NpGe3 (P4/mmm), neutral vacant Np site (Va_Np), 32-atom supercell, Ge-rich conditions
functional: SevenNet-0 (machine-learned potential)
E_f: 0.97 eV